DFT results

| formula | symmetry | theory | result |
|---|---|---|---|
| CaLaAu2Sb2 | P6_3/mmc | r²SCAN+rVV10 | unit cell volume (Z = 2) 313.6 Å³ |
| Hf4Mn | I4/m | r²SCAN | unit cell volume (Z = 2) 196.8 Å³ |
| Mo2TeSe3 | P-6m2 | r²SCAN+rVV10 | unit cell volume (12 atoms) 261.7 Å³ |
| bismuth antimonide | I4mm | vdW-DF-cx | unit cell volume 123.5 Å³; number of formula units Z 2 |
| PbO2 | I41/amd | GGA-PBEsol | unit cell volume 194.0 Å³; number of atoms in the cell 12 |
| TaNb8 | I4/mmm | r²SCAN | unit cell volume 324.5 Å³; number of atoms in the cell 18 |
| cubic dipotassium hexaiodoplatinate | - | r²SCAN+rVV10 | unit cell volume 1372 Å³; number of atoms in the cell 36 |
| wurtzite CdS | P63mc | DFT-LDA | unit cell volume 94.54 Å³; number of atoms in the cell 4; volume per atom 23.63 Å³ |
| In4SbBi3 | I4mm | GGA-PBE | unit cell volume 496.2 Å³; number of formula units Z 2; volume per atom 31.01 Å³ |
| W4Nb2C3Si3 | P3m1 | r²SCAN | unit cell volume 155.1 Å³; number of formula units Z 1; volume per atom 12.92 Å³ |
| MnP-type palladium monosilicide | Pnma | AM05 | unit cell volume 115.9 Å³; number of atoms in the cell 8 |
| TaZnGaGe | I-4m2 | HSE | unit cell volume (Z = 2) 125.2 Å³; volume per atom 15.65 Å³ |
| palladinite (palladous oxide) | - | r²SCAN | unit cell volume 50.04 Å³; number of formula units Z 2 |
| ScGa2Al3N6 | Cm | PET-MAD-S 1.6 (machine-learned potential) | unit cell volume 272.6 Å³; number of atoms in the cell 24 |
| tricopper phosphide | Pm-3m | GGA-PBEsol | unit cell volume 80.05 Å³; number of atoms in the cell 4; volume per atom 20.01 Å³ |
| triclinic CaGe2O5 | - | r²SCANh | unit cell volume 180.3 Å³; number of formula units Z 2; volume per atom 11.27 Å³ |
| Nb3Cr | C2/m | GGA-PBEsol | unit cell volume (Z = 2) 127.8 Å³ |
| W3MoO12 | P4 | r²SCAN | unit cell volume 216.6 Å³; number of atoms in the cell 16 |
| MgZn3S4 | Pm-3m | SevenNet-0 (machine-learned potential) | unit cell volume 136.2 Å³; number of atoms in the cell 8 |
| Mo4ZnAlC2 | P-6m2 | SOGGA11 | unit cell volume (8 atoms) 107.8 Å³; volume per atom 13.48 Å³ |
| LaSnTaO6 | P312 | r²SCAN+rVV10 | unit cell volume (9 atoms) 127.2 Å³ |
| ScNiC2 | Amm2 | HSE | unit cell volume 83.96 Å³; number of atoms in the cell 8 |
| AlB2-type beryllium diboride | - | r²SCAN | unit cell volume (Z = 1) 21.39 Å³ |
| BaInCuS3 | Cmcm | PET-OMAD-S (machine-learned potential) | unit cell volume (24 atoms) 514.8 Å³ |
| InGa3As2Sb2 | R3m | HSE | unit cell volume (hexagonal axes) 656.6 Å³; number of atoms in the cell 24 |
| InGa4AlSb6 | P3m1 | r²SCAN | unit cell volume (12 atoms) 359.6 Å³; volume per atom 29.97 Å³ |
| titanium monoaluminide | P-6m2 | r²SCAN | unit cell volume 33.02 Å³; number of formula units Z 1 |
| Ta3WC2 | P3m1 | GGA-PBEsol | unit cell volume 79.70 Å³; number of formula units Z 1 |
| SnSiS4 | I-4 | PET-OMat-S (machine-learned potential) | unit cell volume 323.2 Å³; number of atoms in the cell 12 |
| Lu2NbVO8 | I-4 | PET-OMAD-S (machine-learned potential) | unit cell volume (24 atoms) 278.7 Å³ |
| AgCu2 | P-3m1 | EAM (force field) | unit cell volume 42.18 Å³; number of atoms in the cell 3 |
| Ba2SrO3 | Cmcm | DFT-LDA | unit cell volume 436.5 Å³; number of atoms in the cell 24 |